Crystal	Space group	Method	Remark	Result
NaAlTe<sub>2</sub>	I-42d, No. 122	r²SCAN	-	total magnetic moment 0.00 μB per formula unit
Li2HfWO6	R3	r²SCAN	-	total magnetic moment 0.00 μB per formula unit
L12 Ni<sub>3</sub>Mn	Pm-3m, No. 221	PBEsol	-	total spin moment 4.77 μB/formula unit
CaC2-type lanthanum dicarbide	-	PBE	-	magnetic moment per formula unit 0.00 μB
LiPdGe<sub>2</sub>	Pbam, No. 55	r²SCAN	-	net moment per formula unit 0.00 μB
TiAu2	I4/mmm	r2SCAN+D4	in its own antiferromagnetic order	net magnetic moment 0.00 μB/formula unit
Ba<sub>2</sub>HfO<sub>4</sub>	I4/mmm, No. 139	r²SCAN	-	total magnetic moment per formula unit 0.00 μB
K<sub>2</sub>Cu<sub>3</sub>(SeO<sub>3</sub>)<sub>4</sub>	C2/m, No. 12	r2SCAN+U	-	net moment per formula unit 0.00 μB
LiLa<sub>2</sub>FeO<sub>6</sub>	R-3, No. 148	r2SCAN+U	-	net moment per formula unit 0.00 μB
Fr<sub>2</sub>RbHgF<sub>5</sub>	Pmc2<sub>1</sub>, No. 26	r²SCAN	-	magnetic moment per formula unit 0.00 μB
AgSbSe	Pnma, No. 62	r2SCANh	-	net magnetic moment 0.00 μB/formula unit
TaAlB<sub>4</sub>	P6/mmm, No. 191	r²SCAN	-	total magnetic moment 0.00 μB/formula unit